{"formula": "In₃Zn₃Zr₂", "sg": "Pmmm, orthorhombic", "case": "substitutional Mo on the Zr site (MoZr), sublattice concentration 1/8", "xc": "SevenNet-l3i5 (machine-learned potential)", "energy of substitution [eV]": 1.75}